Calculated properties

r2SCAN+SOC gives HfTe5 (Cmcm) (remark: The undoped crystal's own electrons and holes change the coefficient by 10 μV/K or more up to 10¹⁹ per cm³ at 300 K, up to 10²⁰ at 600 K and up to 10²⁰ at 900 K, and the second set's often at heavier doping and lower temperature too. Those values, of which some even have their sign reversed, hang on the gap, and on giving electrons and holes the same relaxation time. r2SCAN can close a real gap. HSE06 gives these bands a gap of 0.06 eV) an undoped electrical conductivity over relaxation time along the c axis at 300 K of 2.8 ×10¹⁸ per Ω m s, an undoped electrical conductivity over relaxation time along the c axis at 600 K of 13 ×10¹⁸ per Ω m s and an undoped electrical conductivity over relaxation time along the c axis at 900 K of 26 ×10¹⁸ per Ω m s.